r2SCAN meta-GGA gives CmVS3 (Pnma) an electric field gradient Vzz at V of 1.47 ×10²¹ V/m², a quadrupole asymmetry parameter for vanadium of 0.49, a magnitude of CQ(V) of 1.85 MHz and a position of the highest-frequency peak in the vanadium NQR spectrum of 0.388 MHz.
r2SCAN meta-GGA predicts that SrAg₆O₄ (Pnna, No. 52) has an electric field gradient Vzz at Sr of -4.85 ×10²¹ V/m², a quadrupole asymmetry parameter for strontium of 0.33, a magnitude of CQ(Sr) of 35.8 MHz and a position of the highest-frequency peak in the strontium NQR spectrum of 5.91 MHz.
r²SCAN+rVV10 predicts that SnAs4S7 (P21/m) has an electric field gradient Vzz at Sn of -7.37 ×10²¹ V/m² and a quadrupole asymmetry parameter for tin of 0.03.
r²SCAN+rVV10 predicts that CH₈N₄O₄S (P-1, No. 2) has an electric field gradient Vzz at C of 2.64 ×10²¹ V/m², a quadrupole asymmetry parameter for carbon of 0.31, an electric field gradient Vzz at S of -1.04 ×10²¹ V/m², a quadrupole asymmetry parameter for sulfur of 0.79, a magnitude of CQ(S) of 1.74 MHz and a position of the highest-frequency peak in the sulfur NQR spectrum of 0.955 MHz.
r2SCAN meta-GGA gives Li₄AlSbO₆ (C2, No. 5) an electric field gradient Vzz at Al of 0.28 ×10²¹ V/m², a quadrupole asymmetry parameter for aluminum of 0.40, a magnitude of CQ(Al) of 0.989 MHz, a position of the highest-frequency peak in the aluminum NQR spectrum of 0.288 MHz, an electric field gradient Vzz at Sb of 2.91 ×10²¹ V/m² and a quadrupole asymmetry parameter for antimony of 0.72.
r2SCAN meta-GGA gives Hf4CoAuP2 (Pm) an electric field gradient Vzz at Co of -5.23 ×10²¹ V/m², a magnitude of CQ(Co) of 53.1 MHz and a position of the highest-frequency peak in the cobalt NQR spectrum of 11.4 MHz.
r²SCAN+rVV10 predicts that AgW₆Te₆ (C2/m, No. 12) has an electric field gradient Vzz at Ag of -5.50 ×10²¹ V/m² and a quadrupole asymmetry parameter for silver of 0.01.
r²SCAN+rVV10 gives Li₂ThSnCl₈ (P-1, No. 2) an electric field gradient Vzz at Li of 0.088 ×10²¹ V/m², a quadrupole asymmetry parameter for lithium of 0.33, a magnitude of CQ(Li) of 0.085 MHz, a position of the highest-frequency peak in the lithium NQR spectrum of 0.043 MHz, an electric field gradient Vzz at Th of 25.5 ×10²¹ V/m² and a quadrupole asymmetry parameter for thorium of 0.16.
r2SCAN meta-GGA gives Sr₃Pd₂Ga₃ (Cmcm, No. 63) an electric field gradient Vzz at Pd of -6.65 ×10²¹ V/m², a quadrupole asymmetry parameter for palladium of 0.60, a magnitude of CQ(Pd) of 106 MHz and a position of the highest-frequency peak in the palladium NQR spectrum of 30.0 MHz.
r2SCAN meta-GGA predicts that Zr₂Pt₃CuSi₄ (P-4m2, No. 115) has an electric field gradient Vzz at Zr of 4.87 ×10²¹ V/m², a quadrupole asymmetry parameter for zirconium of 0.16, a magnitude of CQ(Zr) of 20.7 MHz, a position of the highest-frequency peak in the zirconium NQR spectrum of 6.19 MHz, an electric field gradient Vzz at Cu of 0.20 ×10²¹ V/m² and a quadrupole asymmetry parameter for copper of 0.00.
r²SCAN+U predicts that sodium iron double molybdate (NaFeMo₂O₈) (C2/c, No. 15) has an electric field gradient Vzz at Mo of 4.93 ×10²¹ V/m², a quadrupole asymmetry parameter for molybdenum of 0.33, a magnitude of CQ(Mo) of 2.62 MHz and a position of the highest-frequency peak in the molybdenum NQR spectrum of 0.771 MHz.
r2SCAN meta-GGA gives Cs₄KLiGa₂F₁₂ (R-3m, No. 166) an electric field gradient Vzz at K of -0.147 ×10²¹ V/m², a quadrupole asymmetry parameter for potassium of 0.00, a magnitude of CQ(K) of 0.214 MHz, a position of the highest-frequency peak in the potassium NQR spectrum of 0.107 MHz, an electric field gradient Vzz at Li of 0.088 ×10²¹ V/m² and a quadrupole asymmetry parameter for lithium of 0.00.
r²SCAN+U+rVV10 predicts that NH₄CuPO₄·H₂O (P2₁/c, No. 14) has an electric field gradient Vzz at N of 0.59 ×10²¹ V/m², a quadrupole asymmetry parameter for nitrogen of 0.75, a magnitude of CQ(N) of 0.289 MHz, a position of the highest-frequency peak in the nitrogen NQR spectrum of 0.271 MHz, an electric field gradient Vzz at Cu of -15.5 ×10²¹ V/m² and a quadrupole asymmetry parameter for copper of 0.26.
r2SCAN meta-GGA predicts that Ba2YNbO6 (Fm-3m) has an electric field gradient Vzz at Ba of 0.00 ×10²¹ V/m², an electric field gradient Vzz at Y of 0.00 ×10²¹ V/m², an electric field gradient Vzz at Nb of 0.00 ×10²¹ V/m², an electric field gradient Vzz at O of -1.18 ×10²¹ V/m², a quadrupole asymmetry parameter for oxygen of 0.00 and a magnitude of CQ(O) of 0.732 MHz.
r²SCAN+rVV10 gives barium hydride iodide (BaHI) (P4/nmm, No. 129) an electric field gradient Vzz at Ba of 4.67 ×10²¹ V/m², a quadrupole asymmetry parameter for barium of 0.00, a magnitude of CQ(Ba) of 26.6 MHz, a position of the highest-frequency peak in the barium NQR spectrum of 13.3 MHz, an electric field gradient Vzz at H of -0.056 ×10²¹ V/m² and a quadrupole asymmetry parameter for hydrogen of 0.00.
r²SCAN+rVV10 predicts that C₁₅H₇BBr₄F₂N₂ (C2/c, No. 15) has an electric field gradient Vzz at B of 0.028 ×10²¹ V/m², a quadrupole asymmetry parameter for boron of 0.87, a magnitude of CQ(B) of 0.027 MHz, a position of the highest-frequency peak in the boron NQR spectrum of 0.015 MHz, an electric field gradient Vzz at N of 4.51 ×10²¹ V/m² and a quadrupole asymmetry parameter for nitrogen of 0.57.